{"compound": "ZnGe5As2", "space_group": "P-4m2", "system": "temperature: 300", "method": "Boltzmann equation in r²SCAN", "mean ratio of phonon line width to phonon frequency at 300 K (DFT-BTE, r2SCAN) [%]": 0.57, "relative coherence contribution to the lattice thermal conductivity at 300 K (BTE, r2SCAN) [%]": 1.41}
{"compound": "Hf3Ni3Sb4", "space_group": "I-43d", "method": "Boltzmann equation in r²SCAN", "mean ratio of phonon line width to phonon frequency at 300 K (DFT-BTE, r2SCAN) [%]": 1.10}
{"compound": "tetragonal sodium tetrathiophosphate", "space_group": "P-421c", "method": "Boltzmann equation in r²SCAN", "mean ratio of phonon line width to phonon frequency at 300 K (DFT-BTE, r2SCAN) [%]": 11.00}
{"compound": "Na2ZnPbSn4", "space_group": "P1", "method": "Boltzmann equation in r²SCAN", "mean ratio of phonon line width to phonon frequency at 300 K (DFT-BTE, r2SCAN) [%]": 20.80}